3C-SiC(100) covered by SiO₂, slab 1 of 3 by r2SCAN+rVV10 (remark: not checked against measurements) => electronic permittivity of the film along the normal 2.12